First-principles data

Crystal & Space group & Functional & Result \\
\hline
ZnLa$_{4}$GeO & Cmcm, no. 63 & r²SCAN & colour CIELAB (L*) 75; colour CIELAB (a*) 4; colour CIELAB (b*) 4; colour CIELAB (C*) 6 \\
TiTe$_{2}$ & R$\bar{3}$m, no. 166 & r2SCAN+rVV10 & absorption of a small sphere in water (400 to 700 nm) 12 μm²/μm³; absorption of a small sphere in water (700 to 1350 nm) 8.6 μm²/μm³ \\
Ba3Hf4Ta4O21 & P3c1 & HSE & theoretical band gap 4.78 eV \\
CaMgB6O8(OH)6·3H2O & P2/c & r2SCAN shifted to the HSE06 gap & onset of direct absorption at 1 per μm 7.93 eV; theoretical onset above band gap 0.58 eV; onset of direct absorption at 10 per μm 8.87 eV; direct absorption at 589 nm 0.00 per μm; efficiency of an ideal solar cell 0.5 μm thick by direct absorption 0.0 % \\